With the study of a defect (r²SCAN, along one configuration coordinate), we obtain for a substitutional As impurity at the Se site in monoclinic Zn2Al2Se5 (space group #4) a room-temperature width of the acceptor's emission band of 0.37 eV and a defect's Huang-Rhys factor of 17.3.